- GdSnGe (space group Cmcm): r²SCAN main component V_zz of the EFG tensor at Gd -3.39 ×10²¹ V/m², asymmetry parameter of the electric field gradient at Gd 0.84, modulus of the gadolinium nuclear quadrupole coupling e²Qq/h 104 MHz, highest NQR transition frequency for Gd 57.9 MHz, main component V_zz of the EFG tensor at Sn -18.8 ×10²¹ V/m², asymmetry parameter of the electric field gradient at Sn 0.18
- Cu1 Hf1 (space group P4/nmm): r²SCAN main component V_zz of the EFG tensor at Hf 12.0 ×10²¹ V/m², asymmetry parameter of the electric field gradient at Hf 0.00, modulus of the hafnium nuclear quadrupole coupling e²Qq/h 980 MHz, highest NQR transition frequency for Hf 210 MHz, main component V_zz of the EFG tensor at Cu -0.01 ×10²¹ V/m²
- F6 Hg3 P1 (space group P-31m): r²SCAN main component V_zz of the EFG tensor at P -0.14 ×10²¹ V/m², asymmetry parameter of the electric field gradient at P 0.00, main component V_zz of the EFG tensor at F 19.1 ×10²¹ V/m², asymmetry parameter of the electric field gradient at F 0.05
- In1 Mo1 Rh2 (space group P4/mmm): r²SCAN main component V_zz of the EFG tensor at Rh 2.96 ×10²¹ V/m², asymmetry parameter of the electric field gradient at Rh 0.00, main component V_zz of the EFG tensor at Mo 2.70 ×10²¹ V/m², asymmetry parameter of the electric field gradient at Mo 0.00, modulus of the molybdenum nuclear quadrupole coupling e²Qq/h 1.44 MHz, highest NQR transition frequency for Mo 0.431 MHz
- Br12 Ge3 In1 Rb4 (space group Im-3m): r²SCAN+rVV10 main component V_zz of the EFG tensor at Rb 0.28 ×10²¹ V/m², asymmetry parameter of the electric field gradient at Rb 0.00, modulus of the rubidium nuclear quadrupole coupling e²Qq/h 0.894 MHz, highest NQR transition frequency for Rb 0.447 MHz, main component V_zz of the EFG tensor at In 0.00 ×10²¹ V/m², main component V_zz of the EFG tensor at Ge -2.99 ×10²¹ V/m²
- PdAg (space group I41/amd): r²SCAN main component V_zz of the EFG tensor at Pd -1.16 ×10²¹ V/m², asymmetry parameter of the electric field gradient at Pd 0.00, modulus of the palladium nuclear quadrupole coupling e²Qq/h 18.6 MHz, highest NQR transition frequency for Pd 5.57 MHz, main component V_zz of the EFG tensor at Ag 1.17 ×10²¹ V/m², asymmetry parameter of the electric field gradient at Ag 0.00
- In3 Pd4 Sc2 (space group P-3m1): r²SCAN main component V_zz of the EFG tensor at Sc 0.84 ×10²¹ V/m², asymmetry parameter of the electric field gradient at Sc 0.00, modulus of the scandium nuclear quadrupole coupling e²Qq/h 4.45 MHz, highest NQR transition frequency for Sc 0.954 MHz
- Bi1 Cs1 Mg4 Sb2 (space group P4/mmm): r²SCAN+rVV10 main component V_zz of the EFG tensor at Sb -1.29 ×10²¹ V/m², asymmetry parameter of the electric field gradient at Sb 0.00, modulus of the antimony nuclear quadrupole coupling e²Qq/h 17.0 MHz, highest NQR transition frequency for Sb 5.09 MHz
- CoPt2 (space group I41/amd): r²SCAN main component V_zz of the EFG tensor at Co -3.87 ×10²¹ V/m², modulus of the cobalt nuclear quadrupole coupling e²Qq/h 39.3 MHz, highest NQR transition frequency for Co 8.36 MHz
- Br4 Cl3 Nb3 Te1 (space group P3m1): r²SCAN+rVV10 main component V_zz of the EFG tensor at Cl -4.96 ×10²¹ V/m², asymmetry parameter of the electric field gradient at Cl 0.21, modulus of the chlorine nuclear quadrupole coupling e²Qq/h 9.80 MHz, highest NQR transition frequency for Cl 4.93 MHz
- tinaksite (K₂NaCa₂TiSi₇O₁₉(OH)): r²SCAN main component V_zz of the EFG tensor at Na 1.72 ×10²¹ V/m², asymmetry parameter of the electric field gradient at Na 0.98, modulus of the sodium nuclear quadrupole coupling e²Qq/h 4.32 MHz, highest NQR transition frequency for Na 2.48 MHz, main component V_zz of the EFG tensor at Ti -1.65 ×10²¹ V/m², asymmetry parameter of the electric field gradient at Ti 0.41
- Ca1 Mg30 O32 Sn1 (space group P4/mmm): r²SCAN main component V_zz of the EFG tensor at Ca 0.74 ×10²¹ V/m², asymmetry parameter of the electric field gradient at Ca 0.00, modulus of the calcium nuclear quadrupole coupling e²Qq/h 0.734 MHz, highest NQR transition frequency for Ca 0.157 MHz, main component V_zz of the EFG tensor at Sn 1.19 ×10²¹ V/m², asymmetry parameter of the electric field gradient at Sn 0.00
- La2AgAl3 (space group P63/mmc): r²SCAN main component V_zz of the EFG tensor at La 15.7 ×10²¹ V/m², asymmetry parameter of the electric field gradient at La 0.00, modulus of the lanthanum nuclear quadrupole coupling e²Qq/h 78.1 MHz, highest NQR transition frequency for La 16.7 MHz, main component V_zz of the EFG tensor at Ag -0.16 ×10²¹ V/m², asymmetry parameter of the electric field gradient at Ag 0.00
- Ge2 Mn1 Zr1 (space group P4/nmm): r²SCAN main component V_zz of the EFG tensor at Zr -2.21 ×10²¹ V/m², asymmetry parameter of the electric field gradient at Zr 0.00, modulus of the zirconium nuclear quadrupole coupling e²Qq/h 9.41 MHz, highest NQR transition frequency for Zr 2.82 MHz, main component V_zz of the EFG tensor at Mn 2.10 ×10²¹ V/m², asymmetry parameter of the electric field gradient at Mn 0.00
- Fe1 Ge1 Mn1 (space group Pnma): r²SCAN main component V_zz of the EFG tensor at Mn 3.84 ×10²¹ V/m², asymmetry parameter of the electric field gradient at Mn 0.11, modulus of the manganese nuclear quadrupole coupling e²Qq/h 30.6 MHz, highest NQR transition frequency for Mn 9.16 MHz, main component V_zz of the EFG tensor at Fe -3.88 ×10²¹ V/m², asymmetry parameter of the electric field gradient at Fe 0.35
- Ni2 P2 Sr1 Y1 (space group P6₃/mmc): r²SCAN main component V_zz of the EFG tensor at Ni 4.36 ×10²¹ V/m², asymmetry parameter of the electric field gradient at Ni 0.00, modulus of the nickel nuclear quadrupole coupling e²Qq/h 17.1 MHz, highest NQR transition frequency for Ni 8.54 MHz, main component V_zz of the EFG tensor at P -0.58 ×10²¹ V/m², asymmetry parameter of the electric field gradient at P 0.00